Calculated properties

Formula; Space group; Case; Method; Remark; Result; experimental value
Cu2VTe3; C2/m; -; r2SCAN; -; site-resolved magnetic moment (V) 1.88 μ_B; -
Ba3Au2In7; R-3m, #166; -; r2SCAN; -; "Drude plasma energy ħΩ_p 4.37 eV; rms Fermi velocity ⟨v_F²⟩^(1/2) 6.49 ×10⁵ m/s; ρ0 × λ 18.0 ×10⁻¹⁶ Ω m²; min. plasma freq. 4.08 eV; largest principal plasma frequency 4.52 eV; ρ0λ along the best axis 17.1 ×10⁻¹⁶ Ω m²"; -
Ir2ZnSi; P4/mmm; (103) surface; r2SCAN; -; γ_surf 1.63 J/m^2; -
Ni3Au2In2; R-3m, #166; -; PBEsol; -; V/N 15.4 Å³/atom; -
Cs2HgO2(001) on a BaS(100) substrate; -; -; r2SCAN+rVV10 with HSE06 band edges; -; "band offset VBM(Cs2HgO2) − VBM(BaS) -1.39 eV; band offset CBM(Cs2HgO2) − CBM(BaS) -1.04 eV"; -
TeS2O8; C2/m; -; r2SCAN+rVV10; has imaginary modes; "largest imaginary phonon frequency -150 1/cm; phonon cut-off frequency ν_max 1364 1/cm; highest Γ-point LO phonon wavenumber 1361 1/cm"; -
PbZnF6; R-3; at 300 K; r2SCAN; -; "median mean free path of heat-carrying phonons 16 nm; thermal-conductivity-weighted median phonon group velocity 2.5 km s⁻¹; median lifetime of the phonons responsible for heat conduction 7.0 ps"; -
SrPd2GaAl; P4/nmm; -; r2SCAN; -; "imaginary dielectric function ε2 (interband only) at 3 eV 4.9; imaginary dielectric function ε2 (interband only) at 5 eV 5.0"; -
Pb4O2(SO4)(OH)2; P-1; -; r2SCAN+rVV10; -; "elastic modulus c11 45.1 GPa; elastic modulus c12 32.0 GPa; elastic modulus c13 15.5 GPa; elastic modulus c22 62.2 GPa; elastic modulus c23 22.6 GPa; elastic modulus c33 77.8 GPa"; -
Na3SbO3; I-43m; (100) surface, ending in Na over 2 Na, from the bulk band edges; HSE06; -; surface electron affinity (EA) 0.58 eV; -
Rb3Sr2PaO6; C2/m; -; r2SCAN; -; "Vzz at the Sr nucleus 8.46 ×10²¹ V/m²; (Vxx − Vyy)/Vzz at the Sr site 0.04; unsigned quadrupole coupling constant (QCC) of Sr 62.4 MHz; highest-frequency Sr NQR line 10.4 MHz; Vzz at the Pa nucleus 29.3 ×10²¹ V/m²; (Vxx − Vyy)/Vzz at the Pa site 0.03"; -
C7H16F3NO3S; P-1, #2; pressure: 0.5 GPa; HSE06+D3; -; computed Eg^dir 8.101 eV; -
film of CdBr2(0001) [4H polytype] on Ag2BaGeS4(100); -; -; r2SCAN+rVV10; -; "ideal work of separation 0.191 J/m^2; d_min (film–substrate) 3.47 Å; interface dipole -0.239 eV"; -
Nb4NiP; P4/mcc, #124; -; r2SCAN; -; "pressure coefficient of the highest-frequency mode 3.3 cm-1/GPa; Grüneisen parameter of the highest-frequency mode 1.83; lowest mode Grüneisen parameter γi, excluding modes below 50 cm-1 1.1; bulk modulus B 206 GPa"; -
RuSi4P4; P1, #1; substitutional C impurity at the P site (C_{P}), Wyckoff 1a (0.77, 0.64, 0.56), at the chemical potential limit that most favors the defect; r2SCAN with HSE06 band edges; -; formation energy ΔEf with the Fermi level at the center of the bandgap 1.35 eV; -
K2Mg(H2P2O7)2·2H2O; P-1, #2; -; r2SCAN; -; "energy above the convex hull 0.0 meV atom⁻¹; cohesion energy 4.60 eV per atom; ρ 2.28 g/cm3"; KMg0.5(H2P2O7)(H2O) (alloy, triclinic, P-1): density = 2.257 g/cm³ (X-ray density)
ScIn2AlO6; R3; -; r2SCAN; -; "NLO coefficient d_powder 1.50 pm/V; largest nonlinear optical coefficient d with fundamental and second harmonic polarised in the same direction 2.21 pm/V; Miller's delta 0.049 pm/V"; -
Hf2S; P6_3/mmc, #194; uniaxial [1-100] strain of -2.4%; r2SCAN+rVV10; doubtful; density of states N(E) averaged over approximately EF ± 0.2 eV 0.449 states/eV per atom; -
TiTeS; R-3m, #166; -; r2SCAN+rVV10; -; B0 32 GPa; -
ZnScGaO4; R3m, #160; -; r2SCAN; -; "phonon cut-off frequency ν_max 704 1/cm; highest Γ-point LO phonon wavenumber 696 1/cm; first moment of the normalized phonon density of states 360 1/cm; Debye temperature from the mean phonon frequency 690 K; width of the widest forbidden frequency range between phonon bands 0 1/cm; zero-point energy 66.9 meV atom⁻¹"; -
ferroelectric orthorhombic HfO2; -; substitutional Ru impurity at the Hf site (Ru_{Hf}); r2SCAN with HSE06 band edges; -; "number of unpaired electrons (q = +3) 1; number of unpaired electrons (q = +2) 2; number of unpaired electrons (q = +1) 3; number of unpaired electrons (q = 0) 2; number of unpaired electrons (q = -1) 1"; -
zincblende MgTe; -; -; r2SCAN; -; "unit cell dimension a 6.461 Å; ρ 3.742 g/cm3; average nearest-neighbour interatomic distance 2.797 Å; minimum distance from Te to its nearest neighbors 2.797 Å; maximum distance from Te to its first-shell neighbors 2.797 Å"; "a = 6.42 Å (zincblende); MgTe (wurtzite, P63mc): density = 3.85 g/cm³"
Sr6Y2Al4O15; C2; electrons; r2SCAN+SOC; -; "Seebeck coefficient at 300 K and a carrier concentration of 1e+18 cm⁻³ -389 μV/K; Seebeck coefficient at 300 K and a carrier concentration of 1e+19 cm⁻³ -199 μV/K; Seebeck coefficient at 300 K and a carrier concentration of 1e+20 cm⁻³ -62 μV/K"; -
Ba2V(BO3)2; C2/m; -; r2SCAN+U; -; effective mass of electrons 1.30 m0; -